DFT results

Calculations on Ba₃MnN₃ (P6₃/m) with PBEsol+DMFT at 600 K, paramagnetic yield a mass enhancement by DMFT of 2.35, an electronic heat capacity coefficient γ by DMFT, per formula unit of 27.0 mJ/(mol K²), an instantaneous local moment by DMFT of 2.05 μB, a lasting local moment by DMFT of 1.21 μB and a paramagnet's gap by DMFT of 0.0 eV.

With r²SCAN, we obtain for olivine-type NaTbGeO₄ (remark: 4f levels left out) an energy above hull of 0.0 meV/atom and a density of 5.41 g/cm³.

Calculations on LiPbScO₄ (Imma) with r²SCAN yield an electrons per atom (filled shells, O 2p) of 5.0 and a band centre from the valence band top (filled shells, O 2p) of -1.53 eV.

Calculations on Ag₃PuBr₇ (Cm) with r2SCAN+rVV10 shifted to the HSE06 gap yield a refractive index at 589 nm (at 4° from c) of 1.96, a refractive index at 589 nm (along b) of 2.17 and a refractive index at 589 nm (nearly perpendicular to the bc plane) of 2.26.

Calculations on NaLi₂TcO₄ (I-42m) with r²SCAN yield a nearest neighbours (Tc–O) of 1.83 Å, a nearest neighbours (Li–O) of 1.99 Å and a nearest neighbours (Na–O) of 2.34 Å.

Calculations on LaTa₇O₁₉ (P1) with HSE06 yield a calculated band gap of 3.9 eV.

Calculations on the (0001) face of Fe₃Si (P6₃/mmc) (8.1 Å film) with r²SCAN yield a calculated band gap of 0.0 eV. In experiments on bulk Fe3Si (Fm-3m), the band gap is 0 eV (metallic, no gap).

Calculations on CaI₂ (R-3m) with HSE06+BSE yield a binding energy of the lowest direct exciton of 0.712 eV, an energy of the lowest bright exciton of 4.501 eV and a refractive index at 589 nm with excitons of 2.165. In the lab, CaI2 (P-3m1) shows a refractive index of 1.8 (at 410 nm).